crystal & space group & system & theory & result \\
\hline
Y3ScB8 & P6/mmm & - & DFT-PBEsol & density 4.851 g/cm³; mean distance to the nearest neighbour 2.113 Å; lattice constant a 6.480 Å; lattice constant c 3.747 Å; mean distance from Y to its 12 nearest neighbours 2.658 Å; mean distance from Sc to its 12 nearest neighbours 2.618 Å \\
orthorhombic Pb$_3$VO$_5$ & Cmcm, orthorhombic & - & r²SCAN+U & density 8.09 g/cm³; energy above competing phases -15 meV/atom \\
MnCrSe2 & C2/m & - & DFT (r2SCAN) & density 5.55 g/cm³; energy above competing phases 56 meV/atom; cohesive energy 3.73 eV/atom \\
monoclinic Na$_2$NiTi$_5$O$_{12}$ & Pm, monoclinic & - & r²SCAN+rVV10 & density 3.58 g/cm³; energy above competing phases 43 meV/atom; cohesive energy 6.24 eV/atom \\
rhombohedral Tb$_2$PtAl$_6$Si$_4$ & R-3m, rhombohedral & - & DFT (r2SCAN) & density 5.18 g/cm³; energy above competing phases -18 meV/atom; states at Fermi level 0.21 per eV per atom \\
YNbF8 & P42/mmc & - & DFT-PBE & density 2.66 g/cm³; energy above competing phases 29 meV/atom; cohesive energy 5.53 eV/atom \\
Li4(O2)F3 & R-3m & - & DFT-PBEsol & density 2.58 g/cm³; states at Fermi level 0.08 per eV per atom \\
KNaLuF5 & P-1 & - & r²SCAN+rVV10 & density 4.72 g/cm³; energy above competing phases 48 meV/atom; cohesive energy 5.10 eV/atom \\
LaCo4B4 & P42/n & - & DFT (r2SCAN) & density 7.33 g/cm³; cohesive energy 5.65 eV/atom \\
triclinic (H$_3$O)BPO$_4$(OH)·3H$_2$O & P1, triclinic & - & r²SCAN+rVV10 & density 2.06 g/cm³; cohesive energy 4.25 eV/atom \\
tetragonal MgIn$_3$ & I4/mmm, tetragonal & - & DFT-PBE & density 6.01 g/cm³; energy above competing phases 4 meV/atom; cohesive energy 2.15 eV/atom; states at Fermi level 0.41 per eV per atom \\
orthorhombic LaRu$_2$IrSi$_2$ & Cmmm, orthorhombic & - & DFT (r2SCAN) & density 9.78 g/cm³; cohesive energy 6.31 eV/atom; states at Fermi level 0.495 per eV per atom \\
trigonal SrBrCl & P3m1, trigonal & - & r²SCAN+rVV10 & density 3.33 g/cm³; energy above competing phases 121 meV/atom; cohesive energy 4.17 eV/atom \\
cubic Ra$_3$SrTe$_4$ & Pm-3m, cubic & - & r²SCAN+rVV10 & density 5.91 g/cm³; energy above competing phases 39 meV/atom; cohesive energy 4.09 eV/atom \\
CaBN & Cmcm & - & DFT (r2SCAN) & density 2.86 g/cm³; energy above competing phases 84 meV/atom; cohesive energy 5.39 eV/atom; states at Fermi level 0.20 per eV per atom \\
monoclinic Rb$_3$K$_7$Cd$_3$O$_8$ & Cm, monoclinic & - & DFT-PBEsol & density 3.93 g/cm³ \\
trigonal PbSiTeO$_6$ & P312, trigonal & - & DFT (r2SCAN) & density 6.47 g/cm³; energy above competing phases 35 meV/atom; cohesive energy 4.75 eV/atom \\
cubic Nb$_3$V$_4$Pd & Im-3m, cubic & - & DFT (LDA) & density 8.50 g/cm³; states at Fermi level 0.85 per eV per atom \\
triclinic Sc$_3$Al$_2$InN$_6$ & P-1, triclinic & ordering with P-1 symmetry, 43% of pairs unlike & DFT (r2SCAN) & density 5.000 g/cm³; mean distance to the nearest neighbour 2.099 Å; lattice constant a 5.381 Å; lattice constant b 6.913 Å; lattice constant c 7.631 Å \\
CsCoCrCl6 & F-43m & - & DFT (r2SCAN) & density 3.31 g/cm³; energy above competing phases 180 meV/atom; cohesive energy 3.25 eV/atom \\
Ca2FeO3I & P4/nmm & - & r²SCAN+U+rVV10 & density 4.38 g/cm³; energy above competing phases 11 meV/atom \\
tetragonal ZrNbCN & I4$_1$md, tetragonal & - & DFT-PBEsol & density 7.599 g/cm³; mean distance to the nearest neighbour 2.221 Å; lattice constant a 4.506 Å; lattice constant c 9.047 Å; mean distance from the Zr site to its 6 nearest neighbours 2.260 Å \\
CsLiSn2O3 & R-3c & - & r²SCAN+rVV10 & density 4.63 g/cm³; energy above competing phases 52 meV/atom; cohesive energy 4.23 eV/atom \\
orthorhombic ZnTi2HfB4 & #47 & - & DFT (r2SCAN) & density 7.43 g/cm³; energy above competing phases 41 meV/atom; cohesive energy 6.10 eV/atom; states at Fermi level 0.23 per eV per atom \\